r²SCAN+U predicts that BaPbCu$_{2}$F$_{8}$ (I422, #97) has a mean Bader basin volume (Ba) of 23.3 Å³, a mean Bader basin volume (Pb) of 20.1 Å³, a mean Bader basin volume (Cu) of 11.3 Å³ and a mean Bader basin volume (F) of 14.8 Å³.
r²SCAN gives WPt$_{2}$Zn (P4/mmm, #123) a mean Bader basin volume (W) of 13.2 Å³, a mean Bader basin volume (Pt) of 17.5 Å³ and a mean Bader basin volume (Zn) of 10.8 Å³.